DFT results

- monoclinic CsLiYI5 [C2/c]: r2SCAN+rVV10 volume of the unit cell (Z = 4) 1404 Å³
- InAl3 [P-6m2]: PET-MAD-S 1.6 (machine-learned potential) volume of the unit cell (4 atoms) 73.84 Å³
- Zr4CBi2N [P-3m1]: r2SCAN volume of the unit cell (Z = 1) 148.1 Å³
- rhombohedral CdCN2 [R-3m]: PBEsol volume of the unit cell (hexagonal axes) 156.2 Å³, number of atoms in the cell 12
- MgZnSSe [P3m1]: r2SCAN volume of the unit cell 181.4 Å³, number of formula units Z 2
- orthorhombic IrCoNiAl3 [Amm2]: r2SCAN volume of the unit cell (12 atoms) 148.5 Å³
- Sc2Te3 [Fddd]: MACE-MPA-0 (machine-learned potential) volume of the unit cell (80 atoms) 2462 Å³
- orthorhombic FePtO3 [Cmmm]: SevenNet-l3i5 (machine-learned potential) volume of the unit cell 220.9 Å³, number of atoms in the cell 20
- tetragonal Ce2BiN2 [I4/mmm]: r2SCAN+rVV10 volume of the unit cell 212.8 Å³, number of atoms in the cell 10, volume per atom 21.28 Å³
- Sn [Cmcm]: PBEsol volume of the unit cell (8 atoms) 279.1 Å³, volume per atom 34.89 Å³
- tetragonal CoNi4Si10 [I4/m]: SevenNet-l3i5 (machine-learned potential) volume of the unit cell 395.7 Å³, number of atoms in the cell 30, volume per atom 13.19 Å³
- inverse spinel MgFe2O4 [Imma]: rigid-ion Morse (force field) volume of the unit cell 281.2 Å³, number of atoms in the cell 28, volume per atom 10.04 Å³
- HfCoGa5 [P4/mmm]: LDA volume of the unit cell 105.0 Å³, number of formula units Z 1
- hexagonal YHSe [P-6m2]: r2SCAN volume of the unit cell 50.01 Å³, number of atoms in the cell 3
- cubic Zr6PdZn [Pm-3]: r2SCAN volume of the unit cell 164.6 Å³, number of atoms in the cell 8
- hexagonal FeWN2 [P63/mmc]: r2SCAN volume of the unit cell 78.32 Å³, number of atoms in the cell 8
- Ag2Cu [I4/mmm]: r2SCAN+D3(BJ) volume of the unit cell 90.17 Å³, number of atoms in the cell 6
- rhombohedral Al7As3Sb4 [R3m]: PET-MAD-S 1.6+D3(BJ) (machine-learned potential) volume of the unit cell (hexagonal axes) 1100 Å³, number of formula units Z 3
- cubic Ba2AuBi [Fm-3m]: PBEsol volume of the unit cell 549.4 Å³, number of formula units Z 4
- Sr2PtZrO6 [Fm-3m]: r2SCAN volume of the unit cell 527.2 Å³, number of atoms in the cell 40
- CrB-type YSi: LDA volume of the unit cell (Z = 4) 165.1 Å³
- trigonal ordered Sn0.25Ge0.125Si0.625 [P3m1]: PBEsol volume of the unit cell (16 atoms) 378.1 Å³
- orthorhombic ScZr2Ag3Al3 [Amm2]: PBEsol+SOC volume of the unit cell (18 atoms) 329.5 Å³, volume per atom 18.30 Å³
- tetragonal FeCoAl [I4mm]: WC volume of the unit cell (Z = 2) 69.07 Å³
- cubic FeNiO2 [Fd-3m]: PET-OMat-S (machine-learned potential) (remark: not the ground state) volume of the unit cell 640.3 Å³, number of atoms in the cell 64, volume per atom 10.00 Å³
- BiScS3 [R3c]: HSE06 volume of the unit cell (hexagonal axes, 30 atoms) 718.8 Å³
- La2Zr2O7 [Fd-3m]: PBEsol volume of the unit cell (Z = 8) 1238 Å³, volume per atom 14.07 Å³
- tetragonal VNbO4 [I-4m2]: PBE volume of the unit cell 148.5 Å³, number of formula units Z 2, volume per atom 12.38 Å³
- orthorhombic Lu3Al7 [Cmmm]: r2SCAN+SOC volume of the unit cell 385.4 Å³, number of atoms in the cell 20
- orthorhombic V2W3Cr [Cmmm]: r2SCAN volume of the unit cell (24 atoms) 339.6 Å³
- trigonal SnZn7S7Se [P3m1]: r2SCAN volume of the unit cell 337.3 Å³, number of formula units Z 1, volume per atom 21.08 Å³
- NaOH [Pna21]: PBE volume of the unit cell (Z = 4) 141.1 Å³